Computed values

With r²SCAN+rVV10, we obtain for BeIn2Br4 in P21/m a distance between the nearest beryllium and bromine atoms of 2.18 Å and a distance between the nearest indium and bromine atoms of 3.13 Å. With r2SCAN, we obtain for the Sc-Hf-Zr compound Sc4Hf2Zr in Immm a first-neighbor distance r(Hf–Hf) of 2.81 Å, a distance between the nearest scandium and hafnium atoms of 2.92 Å, a first-neighbor distance r(Sc–Sc) of 3.20 Å and a first-neighbor distance r(Zr–Zr) of 3.20 Å. Calculations on TiV2C2 in Immm with r2SCAN yield a distance between the nearest vanadium and carbon atoms of 2.01 Å and a distance between the nearest titanium and carbon atoms of 2.13 Å. With r²SCAN+rVV10, we obtain for the francium bismuth bromide Fr4BiBr in C2/c a distance between the nearest francium and bromine atoms of 3.70 Å and a distance between the nearest francium and bismuth atoms of 3.91 Å. Calculations on the Cu-Ag-Zn-Ga compound CuAg2ZnGa in Imm2 with r2SCAN yield a distance between the nearest copper and gallium atoms of 2.48 Å, a distance between the nearest copper and zinc atoms of 2.50 Å and a distance between the nearest silver and zinc atoms of 2.69 Å. With r2SCAN, we obtain for YAgAu3 in P21/m a distance between the nearest silver and gold atoms of 2.85 Å and a distance between the nearest yttrium and gold atoms of 2.95 Å. Calculations on NH4CuPO4·H2O in Pmn21 with r²SCAN+rVV10 yield a distance between the nearest hydrogen and oxygen atoms of 0.98 Å, a distance between the nearest nitrogen and hydrogen atoms of 1.03 Å, a distance between the nearest phosphorus and oxygen atoms of 1.54 Å and a distance between the nearest copper and oxygen atoms of 1.92 Å. Calculations on Ir3Ge4 in Pnma with r2SCAN yield a distance between the nearest iridium and germanium atoms of 2.40 Å. With r2SCAN, we obtain for Bi1 Na5 O14 P4 in P-1 a distance between the nearest phosphorus and oxygen atoms of 1.50 Å, a distance between the nearest bismuth and oxygen atoms of 2.20 Å and a distance between the nearest sodium and oxygen atoms of 2.28 Å. Calculations on the Y-Zn-Al compound YZnAl4 in Cmcm with r2SCAN yield a distance between the nearest zinc and aluminum atoms of 2.52 Å, a first-neighbor distance r(Al–Al) of 2.60 Å and a distance between the nearest yttrium and aluminum atoms of 3.01 Å. With r2SCAN, we obtain for the hafnium niobium germanide Hf2Nb3Ge4 in P21/c a first-neighbor distance r(Ge–Ge) of 2.56 Å, a distance between the nearest niobium and germanium atoms of 2.57 Å and a distance between the nearest hafnium and germanium atoms of 2.76 Å. Calculations on Rb2Ag2UTe4 in C2/m with r²SCAN+rVV10 yield a distance between the nearest silver and tellurium atoms of 2.81 Å, a distance between the nearest uranium and tellurium atoms of 3.07 Å and a distance between the nearest rubidium and tellurium atoms of 3.62 Å. With r2SCAN, we obtain for LaNiIrGe2 in P4/nmm a distance between the nearest nickel and germanium atoms of 2.42 Å, a distance between the nearest iridium and germanium atoms of 2.50 Å and a distance between the nearest lanthanum and germanium atoms of 3.19 Å. Calculations on the Zr-Zn-Al compound Zr3Zn3Al2 in Cmcm with r2SCAN yield a first-neighbor distance r(Zn–Zn) of 2.43 Å, a distance between the nearest zinc and aluminum atoms of 2.46 Å and a distance between the nearest zirconium and zinc atoms of 2.79 Å. With r²SCAN+rVV10, we obtain for the cesium thallium lanthanum bromide CsTl2LaBr6 in R3 a distance between the nearest lanthanum and bromine atoms of 2.93 Å, a distance between the nearest thallium and bromine atoms of 3.23 Å and a distance between the nearest cesium and bromine atoms of 3.49 Å. With r²SCAN+rVV10, we obtain for C16H14N2O4 in P-1 a distance between the nearest hydrogen and oxygen atoms of 1.05 Å, a distance between the nearest carbon and hydrogen atoms of 1.08 Å, a distance between the nearest carbon and oxygen atoms of 1.23 Å, a distance between the nearest carbon and nitrogen atoms of 1.33 Å and a first-neighbor distance r(C–C) of 1.34 Å. Calculations on NaTl3MnCl6 in R-3c with r²SCAN+U+rVV10 yield a distance between the nearest manganese and chlorine atoms of 2.55 Å, a distance between the nearest sodium and chlorine atoms of 2.80 Å and a distance between the nearest thallium and chlorine atoms of 3.22 Å. With r2SCAN, we obtain for Ce2EuS2F4 in I4/mmm a distance between the nearest europium and fluorine atoms of 2.46 Å, a distance between the nearest cerium and fluorine atoms of 2.62 Å and a distance between the nearest cerium and sulfur atoms of 2.90 Å. With r2SCAN, we obtain for the Ag-Zn-Ga compound Ag2ZnGa5 in C2/m a distance between the nearest silver and gallium atoms of 2.72 Å, a first-neighbor distance r(Ga–Ga) of 2.72 Å and a distance between the nearest zinc and gallium atoms of 2.72 Å. Calculations on the cesium barium chromium fluoride CsBa2Cr2F11 in I4/mmm with r²SCAN+U yield a distance between the nearest chromium and fluorine atoms of 1.90 Å, a distance between the nearest barium and fluorine atoms of 2.77 Å and a distance between the nearest cesium and fluorine atoms of 3.12 Å. Calculations on LiHg3 in P63/mmc with r2SCAN yield a distance between the nearest lithium and mercury atoms of 3.01 Å. Calculations on the thorium manganese silicide ThMn2Si2 in I4/mmm with r2SCAN yield a distance between the nearest manganese and silicon atoms of 2.48 Å and a distance between the nearest thorium and silicon atoms of 3.13 Å. With r2SCAN, we obtain for the Ca-Fe-Ga compound CaFe2Ga in Pmma a first-neighbor distance r(Fe–Fe) of 2.44 Å, a distance between the nearest iron and gallium atoms of 2.51 Å and a distance between the nearest calcium and iron atoms of 2.97 Å. With r2SCAN, we obtain for the Y-Sc-Mg-Ga compound YScMgGa in F-43m a distance between the nearest scandium and magnesium atoms of 3.07 Å, a distance between the nearest yttrium and gallium atoms of 3.07 Å and a distance between the nearest yttrium and magnesium atoms of 3.07 Å. Calculations on the potassium yttrium niobium oxide KY2NbO6 in C2/m with r2SCAN yield a distance between the nearest niobium and oxygen atoms of 1.84 Å, a distance between the nearest yttrium and oxygen atoms of 2.22 Å and a distance between the nearest potassium and oxygen atoms of 2.56 Å. Calculations on BaInGa in C2/m with r2SCAN yield a first-neighbor distance r(Ga–Ga) of 2.71 Å, a distance between the nearest indium and gallium atoms of 2.95 Å and a distance between the nearest barium and gallium atoms of 3.42 Å. With r²SCAN+rVV10, we obtain for the barium erbium silver telluride BaErAgTe3 in Cmcm a distance between the nearest silver and tellurium atoms of 2.78 Å, a distance between the nearest erbium and tellurium atoms of 3.07 Å and a distance between the nearest barium and tellurium atoms of 3.46 Å. With r2SCAN, we obtain for the cesium calcium tin fluoride Cs3CaSn2F9 in P-3m1 a distance between the nearest calcium and fluorine atoms of 2.25 Å, a distance between the nearest tin and fluorine atoms of 2.36 Å and a distance between the nearest cesium and fluorine atoms of 3.29 Å. With r2SCAN, we obtain for the Ti-Nb-Rh-Ir compound TiNbRhIr in I-4m2 a distance between the nearest niobium and rhodium atoms of 2.75 Å, a distance between the nearest titanium and iridium atoms of 2.75 Å and a distance between the nearest titanium and rhodium atoms of 2.75 Å. Calculations on Sr4Fe3IrO12 in P4/m with r²SCAN+U yield a distance between the nearest iron and oxygen atoms of 1.87 Å, a distance between the nearest iridium and oxygen atoms of 1.92 Å and a distance between the nearest strontium and oxygen atoms of 2.61 Å. Calculations on the Y-Sc-Mg compound YScMg in P4/nmm with r2SCAN yield a first-neighbor distance r(Mg–Mg) of 3.11 Å, a first-neighbor distance r(Sc–Sc) of 3.31 Å and a distance between the nearest yttrium and magnesium atoms of 3.41 Å. With r2SCAN, we obtain for Mn3Ru4Al in Pmmm a distance between the nearest manganese and ruthenium atoms of 2.56 Å and a distance between the nearest ruthenium and aluminum atoms of 2.59 Å.